DFT results

1. V2Ru in P-3m1: r²SCAN density of states within about 0.2 eV of the Fermi level 0.733 states/eV per atom, mean Fermi velocity 4.280 10⁵ m/s
2. Au2Se in P4/nmm, evaluated at temperature T = 300 K: r2SCAN+rVV10 lattice thermal conductivity 1.4 W/(m K), isotopically pure lattice thermal conductivity 1.5 W/(m K), lattice thermal conductivity in 100 nm grains 1.2 W/(m K), lattice thermal diffusivity 0.86 mm²/s, isochoric heat capacity 1.68 MJ/(m³ K), heat capacity weighted anharmonic linewidth percent of frequency 5.6
3. Mg3Ir4Al in P4/mmm: r²SCAN interband ε2 (0.5 eV) 46, interband ε2 (0.75 eV) 23, interband ε2 (1 eV) 8.4, interband ε2 (1.25 eV) 6.1, interband ε2 (1.5 eV) 6.0, interband ε2 (2 eV) 10
4. Fe2Ni3Pd3 in Pmmm: r²SCAN magnetisation 1.15 T, spin polarisation at Fermi level -54 %
5. trivanadium silicide (100) (Pm-3n) on a Ba5Sb4(100) (Cmce) substrate: r2SCAN+rVV10 (remark: this method failed a lab check: work of separation) work of separation 1.87 J/m²
6. In2SiS3 in P-1, (100) surface, ending in In over S, from the bulk band edges: r2SCAN+rVV10 surface electron affinity 3.5 eV
7. BaCaFeN2 in C2/m, evaluated at temperature T = 600 K: r²SCAN lattice thermal conductivity within one 100 nm grain (a) 2.6 W/(m K), lattice thermal conductivity within one 100 nm grain (b) 2.0 W/(m K), lattice thermal conductivity within one 100 nm grain (c) 1.9 W/(m K)
8. CdZn3Se4 in P-4m2, +1.5% biaxial strain parallel to (110): GGA-PBEsol lowest optical phonon at the zone centre (negative if imaginary) 43.70 cm⁻¹
9. Ba2Fe4CP3 in Amm2: r²SCAN elastic constant (C11) 163 GPa, elastic constant (C12) 26.8 GPa, elastic constant (C13) 39.5 GPa, elastic constant (C22) 147 GPa, elastic constant (C23) 33.3 GPa, elastic constant (C33) 112 GPa
10. Ca8Sb4H2O in I4/mmm: r²SCAN computed least direct gap with spin-orbit coupling 1.14 eV
11. (VO)2(SeO3)3 in P21/c, O and Se on each other's sites, charge: 0: r²SCAN (remark: ends as another defect, in which an exchanged atom lies far from the site that it was given) energy to exchange two nearby atoms 3.88 eV
12. Ga2Te3 in Imm2: r2SCAN+rVV10 electron mass (along a) 0.17 m_e, electron mass (along c) 0.24 m_e, electron mass (along b) 0.78 m_e; vs experiment: Ga2Te3 (α, cubic, F-43m): electron mass = 0.39 m_e
13. Mn2FeCoHfZrSi4 in P2: WC (remark: doubtful: it includes the strain energy of another functional's geometry) energy of formation -0.6 eV/atom
14. Ta2WRu in Fm-3m: r2SCAN+DMFT at 600 K with a fixed double counting magnetic ions' share of the states at the poorer edge of the gap by DMFT, taken as 0 if there is no gap or a wide band sets it 0.00 %
15. silver indium selenide (103) (I-42d)/calcium sulfate (001) (Cmcm) stack: r2SCAN+rVV10 with HSE06 band edges valence offset (film less substrate) 2.74 eV, conduction offset (film less substrate) -4.59 eV
16. Fe6Ga2C in P4/mmm: r2SCAN+SOC orbital moments (spins along a, C) -0.001 μB
17. Bi2Si3O9 in P63/m: r²SCAN mean phonon frequency (Bi) 110 cm-1, mean phonon frequency (Si) 591 cm-1, mean phonon frequency (O) 487 cm-1
18. InAl3BSb5 in R3m: r2SCAN+rVV10 density of states within about 0.2 eV of the Fermi level 0.034 states/eV per atom
19. Y4C7 in P21/c, carbon-site aluminum (Al_C), position 2a, x/a = 0, y/b = 0, z/c = 0: HSE transition level above valence band (+3/+2) 0.30 eV, transition level below conduction band (+3/+2) 0.02 eV, transition level above valence band (+2/+1) 0.32 eV, transition level below conduction band (+2/+1) 0.00 eV, transition level above valence band (+1/0) 0.32 eV, transition level below conduction band (+1/0) 0.00 eV
20. K3PuSe4 in P2/c: r2SCAN+rVV10 nearest neighbours (Pu–Se) 2.71 Å, nearest neighbours (K–Se) 3.15 Å
21. LaScZn2 in P4/mmm: r²SCAN (remark: without LO-TO splitting) top optical phonon 195 cm-1
22. Y2Se5 in Cmcm: r2SCAN+rVV10 width of hyperbolic range 2.27 eV, mean interband ε2 from 800 to 2500 nm 6.3
23. LiFeAl2O6 in C2/m, (010) surface, 8.4 Å film: HSE (remark: not the ground state) computed band gap 2.7 eV
24. Li3MoO3F3 in R3: r²SCAN lowest optical phonon at the zone centre (negative if imaginary) 162.5 cm⁻¹, mean electronic relative permittivity 2.846, long-wavelength refractive index (mean over directions) 1.687, birefringence (extraordinary less ordinary index) -0.135